| Crystal | Space group | Method | Remark | Result |
|---|---|---|---|---|
| In8Sb7As | Fmm2, #42 | PET-OMAD-S (machine-learned potential) | - | unit-cell volume 2160 Å³; number of atoms in the cell 64; volume per atom 33.75 Å³ |
| V-Cr-Rh compound V2CrRh5 | Imm2, #44 | r2SCAN+rVV10 | doubtful | unit-cell volume (32 atoms) 427.1 Å³; volume per atom 13.35 Å³ |